formula; symmetry; case; method; remark; result
tetragonal PbTiO3; P4mm; ε_[100] = +2%, uniaxial; GGA-PBEsol; -; frequency of the lowest Γ-point optical mode (negative values denote imaginary frequencies) 74.61 cm^-1
Li4LuSc3Te8; C2/m; -; GGA-PBEsol; -; frequency of the lowest Γ-point optical mode (negative values denote imaginary frequencies) 46.64 cm^-1
Rb2SrSn2Te4; C2/m; -; MACE-MPA-0 (machine-learned potential); -; frequency of the lowest Γ-point optical mode (negative values denote imaginary frequencies) 23.89 cm^-1
Cs2GeP2; Ibam; -3.6% biaxial strain in the (100) plane, other dimensions held; r²SCAN; -; frequency of the lowest Γ-point optical mode (negative values denote imaginary frequencies) 46.34 cm^-1
ScCu2GaO4; P-3m1; -; r²SCAN; -; "frequency of the lowest Γ-point optical mode (negative values denote imaginary frequencies) 50.71 cm^-1; κl,avg (300 K) 17.60 W m⁻¹ K⁻¹; lattice thermal conductivity perpendicular to the c axis at room temperature 13.89 W m⁻¹ K⁻¹; c-axis component of the lattice thermal conductivity tensor at room temperature 25.02 W m⁻¹ K⁻¹; mean phonon thermal conductivity κph at room temperature, excluding phonon-isotope scattering 17.89 W m⁻¹ K⁻¹"
VNi; Cmmm; on the lattice of VRh; GGA-PBEsol; -; frequency of the lowest Γ-point optical mode (negative values denote imaginary frequencies) 66.90 cm^-1
MgSc2Fe; P4/mmm; biaxially strained by +2% in the (001) plane, cell otherwise fixed; HSE; -; frequency of the lowest Γ-point optical mode (negative values denote imaginary frequencies) 156.2 cm^-1
Pb4SSe3; R-3m; -; GGA-PBEsol; -; frequency of the lowest Γ-point optical mode (negative values denote imaginary frequencies) 38.62 cm^-1
Ni3Sn; Pm-3m; on the lattice of Ni3Ga; PET-OMat-S (machine-learned potential); -; frequency of the lowest Γ-point optical mode (negative values denote imaginary frequencies) 179.5 cm^-1
MnNiCu2; I4/mmm; -; GGA-PBEsol; -; frequency of the lowest Γ-point optical mode (negative values denote imaginary frequencies) 182.8 cm^-1
Rb2V2Br5Cl; Amm2; -; GGA-PBEsol; not the ground state; frequency of the lowest Γ-point optical mode (negative values denote imaginary frequencies) 18.17 cm^-1
CdGeTeO6; P312; -; MACE-MPA-0 (machine-learned potential); -; frequency of the lowest Γ-point optical mode (negative values denote imaginary frequencies) 118.2 cm^-1
CsRbTe; P4/nmm; biaxially strained by +3% in the (001) plane, cell otherwise fixed; GGA-PBEsol; -; "frequency of the lowest Γ-point optical mode (negative values denote imaginary frequencies) 35.31 cm^-1; mean electronic dielectric constant ε∞ 3.542; mean long-wavelength refractive index 1.882; extraordinary minus ordinary refractive index -0.006"
orthorhombic CuGeO3; -; biaxially strained by -0.5% in the (001) plane; rVV10; not the ground state; frequency of the lowest Γ-point optical mode (negative values denote imaginary frequencies) 59.16 cm^-1
ordered Zr0.5Hf0.5N; P-6m2; -; DFT-LDA; -; frequency of the lowest Γ-point optical mode (negative values denote imaginary frequencies) 163.4 cm^-1
1T-NbTe2; P-3m1; at 0.5 GPa; r2SCAN+D3(BJ); -; frequency of the lowest Γ-point optical mode (negative values denote imaginary frequencies) 113.3 cm^-1
LaCuP; P63/mmc; -; GGA-PBEsol; -; "frequency of the lowest Γ-point optical mode (negative values denote imaginary frequencies) 107.2 cm^-1; phonon contribution to the basal-plane electrical resistivity at room temperature 41.27 μΩ cm; phonon-induced electrical resistivity in the c direction at room temperature 90.22 μΩ cm; λ 0.459; electron mean free path at room temperature 3.016 nm"
Au2SbAsS4; P1; biaxially strained by -2% in the (010) plane; GGA-PBEsol; -; frequency of the lowest Γ-point optical mode (negative values denote imaginary frequencies) 37.28 cm^-1
HfO2; Pa-3; using the RuO2 cell parameters; r²SCAN; -; frequency of the lowest Γ-point optical mode (negative values denote imaginary frequencies) -240.1 cm^-1
In3Ga2As4Sb; R3m; pressurized to 1.5 GPa; PET-OMAD-S (machine-learned potential); -; frequency of the lowest Γ-point optical mode (negative values denote imaginary frequencies) 13.19 cm^-1
Sc3Pd2Al3Si; P-62m; -; PET-OMAD-S (machine-learned potential); -; frequency of the lowest Γ-point optical mode (negative values denote imaginary frequencies) 111.2 cm^-1
Sr2InTaO6; Fm-3m; using the Sr2FeTaO6 cell parameters; PET-OMat-S (machine-learned potential); -; frequency of the lowest Γ-point optical mode (negative values denote imaginary frequencies) -211.1 cm^-1
LuScSi2O7; C2; -; r²SCAN; -; "frequency of the lowest Γ-point optical mode (negative values denote imaginary frequencies) 118.6 cm^-1; mean electronic dielectric constant ε∞ 3.228; mean long-wavelength refractive index 1.797"
cubic TiC; -; ε_[111] = +2%, uniaxial; WC; -; frequency of the lowest Γ-point optical mode (negative values denote imaginary frequencies) 517.0 cm^-1